{"formula": "sodium iron sulfide NaFeS2", "sg": "#122", "xc": "r2SCAN", "max. atomic moment [μ_B]": 3.40, "volume magnetization μ_0M [T]": 0.00, "E(lowest non-FM order) − E(FM) [meV per magnetic atom]": -437}
{"formula": "intermetallic Mn2Fe2Co3Ni", "sg": "#123", "xc": "PBE", "max. atomic moment [μ_B]": 3.29, "volume magnetization μ_0M [T]": 2.25, "absolute value of the spin polarization at E_F [%]": 17, "E(lowest non-FM order) − E(FM) [meV per magnetic atom]": 89}
{"formula": "promethium nickel oxide PmNiO3", "sg": "#74", "xc": "r2SCAN+U", "remark": "4f moments left out", "max. atomic moment [μ_B]": 1.40, "volume magnetization μ_0M [T]": 0.21, "absolute value of the spin polarization at E_F [%]": 100, "E(lowest non-FM order) − E(FM) [meV per magnetic atom]": 35}
{"formula": "copper magnesium oxide Cu3MgO4", "sg": "#2", "xc": "r2SCAN", "max. atomic moment [μ_B]": 0.65, "volume magnetization μ_0M [T]": 0.00}
{"formula": "intermetallic GdYSc4Al4", "sg": "#118", "xc": "r2SCAN", "max. atomic moment [μ_B]": 7.63, "volume magnetization μ_0M [T]": 0.00, "absolute value of the spin polarization at E_F [%]": 0.0, "E(lowest non-FM order) − E(FM) [meV per magnetic atom]": -103}
{"formula": "mercury iron iodide HgFeI4", "sg": "#82", "xc": "r2SCAN+U+rVV10", "max. atomic moment [μ_B]": 3.59, "volume magnetization μ_0M [T]": 0.00, "E(lowest non-FM order) − E(FM) [meV per magnetic atom]": -1}
{"formula": "gold vanadium fluoride Au2V2F15", "sg": "#12", "xc": "r2SCAN+U", "remark": "the magnetic order is undecided", "max. atomic moment [μ_B]": 0.55, "volume magnetization μ_0M [T]": 0.04, "E(lowest non-FM order) − E(FM) [meV per magnetic atom]": 0.0}
{"formula": "MnReF6", "sg": "C2/m", "xc": "r2SCAN+U", "max. atomic moment [μ_B]": 4.26, "volume magnetization μ_0M [T]": 0.19}